tetragonal NiPt₂Fe [#123] | r²SCAN (remark: doubtful: the cell and its end members may not have kept one structure) | energy relative to the composition-weighted average of Ni₃Fe and Pt₃Fe in their Pm-3m forms -68.15 meV per atom